r²SCAN with HSE06 band edges run on Sr6Pd5O15 in C2, interstitial H, in equilibrium with the phases into which the crystal would decompose finished: formation energy at the VBM for charge state +1 = -0.78 eV, formation energy at the VBM for charge state 0 = 0.93 eV, formation energy at the VBM for charge state -1 = 3.26 eV
r²SCAN with HSE06 band edges run on KNaO5SmTa in P4/nmm, Ni-for-Ta substitution, in the growth regime where the defect forms most readily (remark: further charges may be stable) finished: formation energy at the VBM for charge state 0 = 1.92 eV, formation energy at the VBM for charge state -1 = 3.37 eV, formation energy at the VBM for charge state -2 = 6.09 eV, formation energy at the VBM for charge state -3 = 10.00 eV, formation energy at the VBM for charge state -4 = 15.63 eV
r²SCAN with HSE06 band edges run on Ba3N2OZn in P4/mmm, Zn-site vacancy, in the growth regime where the defect forms most readily finished: formation energy at the VBM for charge state +4 = -1.79 eV, formation energy at the VBM for charge state +3 = -1.66 eV, formation energy at the VBM for charge state +2 = -1.19 eV, formation energy at the VBM for charge state 0 = 1.21 eV
r²SCAN with HSE06 band edges run on S3Sc2 in P-1, native Sc interstitial, in the growth regime where the defect forms most readily (remark: further charges may be stable) finished: formation energy at the VBM for charge state +3 = -4.65 eV
r²SCAN+rVV10 with HSE06 band edges run on Cu2GeHgSe2Te2 in C2, La-for-Hg substitution, in the growth regime where the defect forms most readily finished: formation energy at the VBM for charge state +1 = 1.60 eV, formation energy at the VBM for charge state 0 = 2.02 eV, formation energy at the VBM for charge state -1 = 3.15 eV
r²SCAN with HSE06 band edges run on B2S6Sr3 in C2/c, La-for-Sr substitution, 8f site at (0.16, 0.49, 0.59), most favorable growth conditions for the defect (remark: further charges may be stable) finished: formation energy at the VBM for charge state +1 = -1.15 eV, formation energy at the VBM for charge state -1 = 4.71 eV
r²SCAN with HSE06 band edges run on wurtzite-derived GeMgN2, Al-for-Ge substitution, in the growth regime where the defect forms most readily (remark: further charges may be stable) finished: formation energy at the VBM for charge state 0 = 1.74 eV, formation energy at the VBM for charge state -1 = 2.67 eV
r²SCAN with HSE06 band edges run on cubic Y2O3 in Ia-3, La on Y's site, site 8a at 0 0 0, in the growth that favours it most finished: formation energy at the VBM for charge state 0 = 0.28 eV, formation energy at the VBM for charge state -1 = 5.57 eV, formation energy at the VBM for charge state -2 = 11.41 eV
r²SCAN+rVV10 with HSE06 band edges run on CsYCdSe3 in Cmcm, Li on Cd's site, in the growth that favours it most (remark: further charges may be stable) finished: formation energy at the VBM for charge state +1 = 1.11 eV, formation energy at the VBM for charge state 0 = 0.67 eV, formation energy at the VBM for charge state -1 = 1.20 eV
r²SCAN with HSE06 band edges run on AgCuCdSiSe4 in I-4, Se vacancy, in the growth that favours it most finished: formation energy at the VBM for charge state +2 = 1.24 eV, formation energy at the VBM for charge state 0 = 1.76 eV, formation energy at the VBM for charge state -1 = 3.05 eV, formation energy at the VBM for charge state -2 = 4.70 eV
r²SCAN with HSE06 band edges run on γ-NOTa, C-for-O substitution, 4i site, fractional coordinates 0.36, 0, 0.79, growth regime where this defect forms most readily (remark: further charges may be stable) finished: formation energy at the VBM for charge state +4 = -3.81 eV, formation energy at the VBM for charge state +3 = -1.28 eV, formation energy at the VBM for charge state +2 = 0.67 eV, formation energy at the VBM for charge state +1 = 2.56 eV, formation energy at the VBM for charge state 0 = 4.62 eV, formation energy at the VBM for charge state -1 = 6.21 eV
r²SCAN with HSE06 band edges run on Al3GaO6 in R-3, native Al interstitial, in the growth regime where the defect forms most readily (remark: further charges may be stable) finished: formation energy at the VBM for charge state +3 = -6.60 eV, formation energy at the VBM for charge state +1 = 4.10 eV
r²SCAN with HSE06 band edges run on Mg2N3V in Cmc21, native vanadium interstitial, in the growth regime where the defect forms most readily (remark: further charges may be stable) finished: formation energy at the VBM for charge state +4 = -2.98 eV, formation energy at the VBM for charge state +3 = -2.35 eV, formation energy at the VBM for charge state +2 = -1.04 eV, formation energy at the VBM for charge state +1 = 0.70 eV
r²SCAN+rVV10 with HSE06 band edges run on AlGaTe3 in Cc, Ga-site vacancy, in the growth regime where the defect forms most readily finished: formation energy at the VBM for charge state +1 = 1.20 eV, formation energy at the VBM for charge state 0 = 1.49 eV, formation energy at the VBM for charge state -1 = 1.97 eV, formation energy at the VBM for charge state -2 = 2.65 eV, formation energy at the VBM for charge state -3 = 3.94 eV
r²SCAN with HSE06 band edges run on HfZrO4 in P-4m2, interstitial H, in the growth that favours it most finished: formation energy at the VBM for charge state +1 = -1.70 eV, formation energy at the VBM for charge state -1 = 6.21 eV
r²SCAN with HSE06 band edges run on AlInP2 in I-42d, antisite P on the In sublattice, in the growth regime where the defect forms most readily finished: formation energy at the VBM for charge state +2 = -0.17 eV, formation energy at the VBM for charge state +1 = 0.75 eV, formation energy at the VBM for charge state 0 = 2.04 eV, formation energy at the VBM for charge state -1 = 4.04 eV, formation energy at the VBM for charge state -2 = 6.42 eV
r²SCAN with HSE06 band edges run on ZnAlAsS in R3m, Zn vacancy, in the growth that favours it most (remark: further charges may be stable) finished: formation energy at the VBM for charge state -1 = 2.49 eV, formation energy at the VBM for charge state -2 = 3.63 eV
r²SCAN with HSE06 band edges run on BaP10 in Cmc21, Si-for-P substitution, 4a (0, 0.41, 0.22), allowed μ_i giving the lowest defect ΔH_f (remark: further charges may be stable) finished: formation energy at the VBM for charge state +1 = 0.59 eV, formation energy at the VBM for charge state 0 = 1.29 eV, formation energy at the VBM for charge state -1 = 2.23 eV
r²SCAN+rVV10 with HSE06 band edges run on AgAl2CuTe4 in I-4, F-for-Te substitution, in the growth regime where the defect forms most readily finished: formation energy at the VBM for charge state +1 = 1.66 eV, formation energy at the VBM for charge state 0 = 2.97 eV, formation energy at the VBM for charge state -1 = 3.87 eV, formation energy at the VBM for charge state -2 = 5.83 eV, formation energy at the VBM for charge state -3 = 8.14 eV
r²SCAN with HSE06 band edges run on InPS4 in I-4, F-for-S substitution, in the growth regime where the defect forms most readily finished: formation energy at the VBM for charge state +1 = -0.45 eV, formation energy at the VBM for charge state 0 = 1.98 eV, formation energy at the VBM for charge state -1 = 3.68 eV
r²SCAN with HSE06 band edges run on orthorhombic Ca2Sn, In-for-Sn substitution, in the growth regime where the defect forms most readily finished: formation energy at the VBM for charge state 0 = 0.20 eV, formation energy at the VBM for charge state -1 = 0.29 eV
r²SCAN+rVV10 with HSE06 band edges run on GeRb2S3 in C2/m, S-site vacancy, 4i site, fractional coordinates 0.39, 0, 0.59, growth regime where this defect forms most readily (remark: further charges may be stable) finished: formation energy at the VBM for charge state +2 = -0.65 eV, formation energy at the VBM for charge state +1 = -0.25 eV, formation energy at the VBM for charge state 0 = 0.72 eV
r²SCAN with HSE06 band edges run on ilmenite-type CaO3Sn, native O interstitial, in the growth regime where the defect forms most readily (remark: further charges may be stable) finished: formation energy at the VBM for charge state +3 = 0.58 eV, formation energy at the VBM for charge state +2 = 0.97 eV, formation energy at the VBM for charge state +1 = 1.33 eV, formation energy at the VBM for charge state 0 = 2.54 eV, formation energy at the VBM for charge state -1 = 5.77 eV, formation energy at the VBM for charge state -2 = 9.10 eV
r²SCAN+rVV10 with HSE06 band edges run on chalcopyrite CuInTe2, Mg-for-Cu substitution, in the growth regime where the defect forms most readily (remark: further charges may be stable) finished: formation energy at the VBM for charge state +1 = -0.05 eV, formation energy at the VBM for charge state 0 = 0.96 eV
r²SCAN+rVV10 with HSE06 band edges run on AuKSe in Cmcm, K-site vacancy, in the growth regime where the defect forms most readily (remark: further charges may be stable) finished: formation energy at the VBM for charge state 0 = 1.49 eV, formation energy at the VBM for charge state -1 = 1.57 eV
r²SCAN with HSE06 band edges run on Na2Te2O5 in C2/c, interstitial Na, in the growth that favours it most (remark: further charges may be stable) finished: formation energy at the VBM for charge state +1 = -0.63 eV, formation energy at the VBM for charge state 0 = 1.99 eV
r²SCAN+rVV10 with HSE06 band edges run on Ba2TiS4 in P21/m, interstitial Ba, in the growth that favours it most (remark: further charges may be stable) finished: formation energy at the VBM for charge state +2 = -0.69 eV, formation energy at the VBM for charge state +1 = 1.76 eV
r²SCAN with HSE06 band edges run on Al2Ca5P6 in Pbam, Ge-for-P substitution, Wyckoff site 4h, x = 0.01, y = 0.41, z = 0.5, growth conditions giving the lowest defect formation energy finished: formation energy at the VBM for charge state +1 = 0.68 eV, formation energy at the VBM for charge state 0 = 0.87 eV, formation energy at the VBM for charge state -1 = 1.54 eV
r²SCAN with HSE06 band edges run on Sm(SeO3)Cl in Pnma, interstitial Cl, in equilibrium with the phases into which the crystal would decompose (remark: further charges may be stable) finished: formation energy at the VBM for charge state +2 = 1.08 eV, formation energy at the VBM for charge state +1 = 0.68 eV, formation energy at the VBM for charge state 0 = 2.33 eV, formation energy at the VBM for charge state -1 = 3.98 eV
r²SCAN with HSE06 band edges run on CuS7SiY3 in P63, H in an interstitial position, in the growth regime where the defect forms most readily (remark: further charges may be stable) finished: formation energy at the VBM for charge state +1 = 0.56 eV, formation energy at the VBM for charge state -1 = 3.50 eV
r²SCAN with HSE06 band edges run on orthorhombic As2O5, Cl-for-O substitution, 4a position, fractional coordinates 0.21, 0.22, 0.25, equilibrated with the crystal's decomposition phases finished: formation energy at the VBM for charge state +1 = 0.00 eV, formation energy at the VBM for charge state -1 = 6.43 eV
r²SCAN with HSE06 band edges run on CaMg(AsO4)F in C2/c, Mg vacancy, in the growth that favours it most finished: formation energy at the VBM for charge state +1 = 3.95 eV, formation energy at the VBM for charge state 0 = 5.64 eV, formation energy at the VBM for charge state -1 = 6.42 eV, formation energy at the VBM for charge state -2 = 8.68 eV